Simulation summary

r2SCAN+rVV10 gives CsGaTe2 [C2/m] a unit cell volume (Z = 4) of 642.1 Å³ and a volume per atom of 40.13 Å³.